Simulation summary

With r2SCAN+U, with Eu²⁺ and U = 5 eV, we obtain for EuP2O3N2 (C2, monoclinic) a position of the lowest unoccupied 4f level (r2SCAN+U) of 12.1 eV and an energy position of the topmost occupied 4f state from r²SCAN+U of 1.4 eV. With r2SCAN+U, with Eu²⁺ and U = 5 eV, we obtain for EuMgPBr (P6_3mc, hexagonal) a position of the lowest unoccupied 4f level (r2SCAN+U) of 9.7 eV and an energy position of the topmost occupied 4f state from r²SCAN+U of -0.5 eV. With r2SCAN+U, with Eu²⁺ and U = 5 eV, we obtain for La2EuS2F4 (I4/mmm, tetragonal) a position of the lowest unoccupied 4f level (r2SCAN+U) of 12.3 eV and an energy position of the topmost occupied 4f state from r²SCAN+U of 1.7 eV. With r2SCAN+U, with Eu²⁺ and U = 5 eV, we obtain for EuBrF (Pnma) a position of the lowest unoccupied 4f level (r2SCAN+U) of 12.7 eV and an energy position of the topmost occupied 4f state from r²SCAN+U of 2.1 eV.